Calculated properties

Q: What does r2SCAN+rVV10 with HSE06 band edges give for the trigonal MgAl2C2(10-11)/cubic AlP(110) heterointerface?
A: The valence offset (film less substrate) is 0.86 eV and the conduction offset (film less substrate) is 1.12 eV.

Q: What does r2SCAN+rVV10 with HSE06 band edges give for the monoclinic LuTaO4(010)/trigonal La2O3(0001) heterointerface?
A: The valence offset (film less substrate) is -1.60 eV and the conduction offset (film less substrate) is -1.16 eV.

Q: What does r2SCAN+rVV10 with HSE06 band edges give for the rhombohedral Al2O3(01-12)/rhombohedral SrCN2(11-20) heterointerface?
A: The valence offset (film less substrate) is -1.48 eV and the conduction offset (film less substrate) is 2.31 eV.

Q: What does r2SCAN+rVV10 with HSE06 band edges give for the rhombohedral LaAlO3(11-20)/tetragonal CuGaS2(110) heterointerface?
A: The valence offset (film less substrate) is -2.76 eV and the conduction offset (film less substrate) is 0.302 eV.

Task: estimate the r2SCAN+rVV10 with HSE06 band edges result for the chalcopyrite MgGeAs2(110)/cubic Ge(110) heterointerface (remark: not checked against measurements).
Answer: valence offset (film less substrate) -0.89 eV and conduction offset (film less substrate) -0.05 eV

Task: estimate the r2SCAN+rVV10 with HSE06 band edges result for the rock-salt TmN(100)/cubic Lu2O3(100) heterointerface (remark: 4f levels left out).
Answer: valence offset (film less substrate) 2.26 eV and conduction offset (film less substrate) -2.52 eV

Task: estimate the r2SCAN+rVV10 with HSE06 band edges result for the cubic HfO2(111)/TiO2(100) [P4_2/mnm] heterointerface.
Answer: valence offset (film less substrate) -0.22 eV and conduction offset (film less substrate) 1.84 eV

Q: What does r2SCAN+rVV10 with HSE06 band edges give for the tetragonal PrOI(001)/cubic SiGe(110) heterointerface (remark: 4f levels left out)?
A: The valence offset (film less substrate) is -1.78 eV and the conduction offset (film less substrate) is 1.54 eV.

Task: estimate the r2SCAN+rVV10 with HSE06 band edges result for the cubic HfO2(110)/trigonal AlPO4(10-10) heterointerface.
Answer: valence offset (film less substrate) 1.93 eV and conduction offset (film less substrate) -0.48 eV